Calculated properties

r2SCAN with HSE06 band edges predicts that Ag-site Tm in Ag2O3 [Fdd2] has a 0–0 transition energy for hole capture starting from charge state 0 of 0.96 eV, a Franck-Condon shift d_FC for capture of a hole by a center of charge 0 of 0.15 eV and an emission peak energy for radiative hole capture in charge state 0 of 0.81 eV.
r2SCAN with HSE06 band edges gives the Nb_Ta defect in rhombohedral Li8TaNb7O24 [No. 146] (remark: further charges may be stable) a zero-phonon line (ZPL) for electron capture at q = +4 of 4.04 eV, a Franck–Condon relaxation energy on electron trapping by the +4 charge state of 3.11 eV, a mean phonon energy ħω for electron capture at q = +4 of 25 meV, a lower-bound Huang-Rhys factor for capture of an electron by the defect with charge +4 of 124.7 and a classical energy barrier to non-radiative electron capture by the defect in charge state +4 of 0.07 eV.
hybrid DFT (HSE06) gives the Sb_Al defect in cubic Ga7AlSb8 [No. 216] (remark: further charges may be stable) a 0–0 transition energy for hole capture starting from charge state +1 of 0.49 eV, a Franck-Condon shift d_FC for capture of a hole by a center of charge +1 of 0.11 eV, an average phonon energy for hole capture in charge state +1 of 19 meV, a lower bound on the HR factor for hole capture at charge +1 of 5.9, a classical hole capture barrier (q = +1) of 0.32 eV and an emission peak energy for radiative hole capture in charge state +1 of 0.38 eV.
r2SCAN with HSE06 band edges gives the V_F defect in cubic AgSbF6 [No. 206] a zero-phonon line (ZPL) for electron capture at q = +1 of 2.11 eV, a Franck–Condon relaxation energy on electron trapping by the +1 charge state of 1.55 eV, a mean phonon energy ħω for electron capture at q = +1 of 38 meV and a classical energy barrier to non-radiative electron capture by the defect in charge state +1 of 0.05 eV.